Calculated properties

[r2SCAN] FeY2LaSr (P4/mmm): ρλ product along the least favorable axis = 69.2 ×10⁻¹⁶ Ω m²
[r2SCAN] In2Cu3Pd3 (Pmmm): ρλ product along the least favorable axis = 16.5 ×10⁻¹⁶ Ω m²
[r2SCAN] MgAu5In2 (I4/mmm): ρλ product along the least favorable axis = 13.7 ×10⁻¹⁶ Ω m²
[r2SCAN] SrPdIn3 (I4mm): ρλ product along the least favorable axis = 16.3 ×10⁻¹⁶ Ω m²
[r2SCAN] YNi2Al3 (P6/mmm): ρλ product along the least favorable axis = 20.7 ×10⁻¹⁶ Ω m²
[r2SCAN] RuNiYGe2 (I-4m2): ρλ product along the least favorable axis = 19.5 ×10⁻¹⁶ Ω m²
[r²SCAN+U] AgMnF5 (C2/c): ρλ product along the least favorable axis = 148 ×10⁻¹⁶ Ω m², transport spin polarization Pt = 100 %
[r2SCAN] hcp Tb (P63/mmc): ρλ product along the least favorable axis = 17.5 ×10⁻¹⁶ Ω m²
[r2SCAN] NiNb3Si3 (C2/m): ρλ product along the least favorable axis = 26.7 ×10⁻¹⁶ Ω m²
[r2SCAN] Cu4SbP10 (R3m): ρλ product along the least favorable axis = 73.4 ×10⁻¹⁶ Ω m²
[r2SCAN] GaCu5Sc6 (Cmmm): ρλ product along the least favorable axis = 14.9 ×10⁻¹⁶ Ω m²
[r2SCAN] Sr3Pd2Sn9 (Immm): ρλ product along the least favorable axis = 23.1 ×10⁻¹⁶ Ω m²
[r2SCAN] RhRuV2 (Amm2): ρλ product along the least favorable axis = 19.1 ×10⁻¹⁶ Ω m², transport spin polarization Pt = 1 %
[r2SCAN] Cr2LaSi2C (P4/mmm): ρλ product along the least favorable axis = 36.3 ×10⁻¹⁶ Ω m²
[r2SCAN] SnInAg5 (C2/c): ρλ product along the least favorable axis = 18.3 ×10⁻¹⁶ Ω m²
[r2SCAN] Zn4Pt3PdBa2 (P-4m2): ρλ product along the least favorable axis = 53.4 ×10⁻¹⁶ Ω m²